## hexagonal GaN(11-20)/TiO2(112) [I41/amd] interface
r²SCAN+rVV10 with HSE06 band edges results
valence-band edge of GaN above that of TiO2: 1.26 eV
conduction-band edge of GaN above that of TiO2: 0.863 eV
lab value: the interface of GaN with TiO2: valence band offset 0.09 eV (GaN's edge is the higher, oxidised Ti film, XPS), conduction band offset 0.34 eV (GaN's edge is the higher, oxidised Ti film, XPS)